Simulation summary

Within DFT (PBEsol), IrGe2 in Fm-3m is found to have a heat of formation of -0.3 eV atom⁻¹.

Al2TeSe4 in I4/m was studied in r2SCAN meta-GGA, where its heat of formation equals -0.7 eV atom⁻¹.

Within mBEEF, LiCuGa2O4 in P-6m2 is found to have a heat of formation of -1.8 eV atom⁻¹.

Within r2SCAN meta-GGA, Er5Ga3 in P63/mcm is found to have a heat of formation of -0.6 eV atom⁻¹.

Within r2SCAN+rVV10, Si3S7 in P21/c is found to have a heat of formation of -0.6 eV atom⁻¹.

TiMoZrS3Se3 in R3 was studied in r2SCAN+D3(BJ), where its heat of formation equals -1.2 eV atom⁻¹.

Within DFT-LDA, HfVN2 in P-6 (remark: doubtful: it includes the strain energy of another functional's geometry) is found to have a heat of formation of -1.8 eV atom⁻¹.

Within r2SCAN+rVV10, KBaZn4As4 in P4/mmm is found to have a heat of formation of -0.6 eV atom⁻¹.

Within r2SCAN meta-GGA, K3Cr2VSe6 in C2/m is found to have a heat of formation of -1.1 eV atom⁻¹.

Within r2SCAN meta-GGA, FePt5 in Amm2 is found to have a heat of formation of -0.1 eV atom⁻¹.

Ba2RuAuN in P4/mmm was studied in r2SCAN+rVV10, where its heat of formation equals -0.6 eV atom⁻¹.

In experiments on SrI2 (SrI2 type), the formation enthalpy is -561 kJ/mol, or -1.94 eV/atom. SrI2 in R-3m was studied in RPA@r2SCAN, where its heat of formation equals -2.1 eV atom⁻¹.

Within r2SCAN meta-GGA, Cs2CaZn2O4 in C2/m is found to have a heat of formation of -1.8 eV atom⁻¹.

Within r2SCAN+rVV10, Sr4PI5 in C2/m is found to have a heat of formation of -1.8 eV atom⁻¹.

Within r2SCAN meta-GGA, TlSe-type KInS2 is found to have a heat of formation of -1.1 eV atom⁻¹.

ScY2Ga2N5 in R3m was studied in DFT (PBEsol), where its heat of formation equals -1.1 eV atom⁻¹.